DFT results

Calculations on Cs₃CoBr₅ (I4/mcm) with r²SCAN+U+rVV10 yield a single-crystal elastic constant C11 of 21.6 GPa, a single-crystal elastic constant C12 of 8.2 GPa, a single-crystal elastic constant C13 of 12.0 GPa, a single-crystal elastic constant C33 of 23.1 GPa, a single-crystal elastic constant C44 of 12.2 GPa and a single-crystal elastic constant C66 of 9.1 GPa.

With r²SCAN+rVV10, we obtain for LaPdSb (P63/mmc) a single-crystal elastic constant C11 of 163 GPa, a single-crystal elastic constant C12 of 101 GPa, a single-crystal elastic constant C13 of 51.5 GPa, a single-crystal elastic constant C33 of 106 GPa and a single-crystal elastic constant C44 of 37.4 GPa.

Calculations on C₂₄H₃₈Br₂NiO₂P₂ (P-1) with r²SCAN+rVV10 yield a single-crystal elastic constant C24 of -0.7 GPa, a single-crystal elastic constant C25 of 0.1 GPa, a single-crystal elastic constant C26 of -0.7 GPa, a single-crystal elastic constant C34 of -1.2 GPa, a single-crystal elastic constant C35 of -4.2 GPa and a single-crystal elastic constant C36 of -0.3 GPa.

With r²SCAN+U+rVV10, we obtain for BaCrSn₂F₈ (P-1) a single-crystal elastic constant C44 of 19.7 GPa, a single-crystal elastic constant C55 of 18.9 GPa, a single-crystal elastic constant C66 of 20.3 GPa, a single-crystal elastic constant C14 of -3.6 GPa, a single-crystal elastic constant C15 of 4.7 GPa and a single-crystal elastic constant C16 of -3.8 GPa.

Calculations on C₈H₄O₄Zn (P2₁/c) with r²SCAN+rVV10 yield a single-crystal elastic constant C44 of 11.9 GPa, a single-crystal elastic constant C55 of 15.6 GPa, a single-crystal elastic constant C66 of 13.7 GPa, a single-crystal elastic constant C15 of -11.0 GPa, a single-crystal elastic constant C25 of 1.6 GPa and a single-crystal elastic constant C35 of -10.1 GPa.

Calculations on Ca2HfTiAs4 (P2/m) with r2SCAN meta-GGA yield a single-crystal elastic constant C44 of 63.9 GPa, a single-crystal elastic constant C55 of 63.3 GPa, a single-crystal elastic constant C66 of 51.7 GPa, a single-crystal elastic constant C15 of -20.9 GPa, a single-crystal elastic constant C25 of 21.0 GPa and a single-crystal elastic constant C35 of 0.1 GPa.

With r2SCAN meta-GGA, we obtain for Ba₅Ag₆ (Cmmm) a single-crystal elastic constant C44 of 12.1 GPa, a single-crystal elastic constant C55 of 14.7 GPa and a single-crystal elastic constant C66 of 14.1 GPa.

With r2SCAN meta-GGA, we obtain for Mg₆Ga₂Al (C2/m) a single-crystal elastic constant C11 of 75.4 GPa, a single-crystal elastic constant C12 of 37.5 GPa, a single-crystal elastic constant C13 of 34.2 GPa, a single-crystal elastic constant C22 of 75.6 GPa, a single-crystal elastic constant C23 of 34.7 GPa and a single-crystal elastic constant C33 of 79.2 GPa.

With r2SCAN meta-GGA, we obtain for SrLa₅In₄ (P4/mmm) a single-crystal elastic constant C11 of 49.1 GPa, a single-crystal elastic constant C12 of 23.8 GPa, a single-crystal elastic constant C13 of 31.8 GPa, a single-crystal elastic constant C33 of 45.6 GPa, a single-crystal elastic constant C44 of 23.8 GPa and a single-crystal elastic constant C66 of 31.6 GPa.

Calculations on magnesium telluromolybdate (P2₁2₁2) with r²SCAN+rVV10 and r²SCAN yield a single-crystal elastic constant C11 of 173 GPa, a single-crystal elastic constant C12 of 73.4 GPa, a single-crystal elastic constant C13 of 34.4 GPa, a single-crystal elastic constant C22 of 167 GPa, a single-crystal elastic constant C23 of 14.2 GPa and a single-crystal elastic constant C33 of 86.2 GPa.

With r2SCAN meta-GGA, we obtain for NbFePt₄ (C2/m) a single-crystal elastic constant C11 of 394 GPa, a single-crystal elastic constant C12 of 200 GPa, a single-crystal elastic constant C13 of 164 GPa, a single-crystal elastic constant C22 of 355 GPa, a single-crystal elastic constant C23 of 157 GPa and a single-crystal elastic constant C33 of 424 GPa.

With r2SCAN meta-GGA, we obtain for PdPt₉Cu₂ (P4/mmm) a single-crystal elastic constant C11 of 322 GPa, a single-crystal elastic constant C12 of 218 GPa, a single-crystal elastic constant C13 of 208 GPa, a single-crystal elastic constant C33 of 322 GPa, a single-crystal elastic constant C44 of 96.6 GPa and a single-crystal elastic constant C66 of 109 GPa.

With r2SCAN meta-GGA, we obtain for MoAlP (I4mm) a single-crystal elastic constant C11 of 403 GPa, a single-crystal elastic constant C12 of 88.6 GPa, a single-crystal elastic constant C13 of 92.3 GPa, a single-crystal elastic constant C33 of 270 GPa, a single-crystal elastic constant C44 of 159 GPa and a single-crystal elastic constant C66 of 177 GPa.

With r²SCAN+rVV10, we obtain for Tb₅Br₈ (C2/m) a single-crystal elastic constant C46 of 2.6 GPa.

With r²SCAN+rVV10, we obtain for Ba₂PtAs₂ (C2/m) a single-crystal elastic constant C44 of 29.9 GPa, a single-crystal elastic constant C55 of 35.5 GPa, a single-crystal elastic constant C66 of 22.0 GPa, a single-crystal elastic constant C15 of -4.0 GPa, a single-crystal elastic constant C25 of 1.5 GPa and a single-crystal elastic constant C35 of -2.3 GPa.

Calculations on PbBiO(PO₄) (P-1) with r2SCAN meta-GGA yield a single-crystal elastic constant C11 of 58.8 GPa, a single-crystal elastic constant C12 of 28.4 GPa, a single-crystal elastic constant C13 of 30.5 GPa, a single-crystal elastic constant C22 of 98.4 GPa, a single-crystal elastic constant C23 of 14.9 GPa and a single-crystal elastic constant C33 of 128 GPa.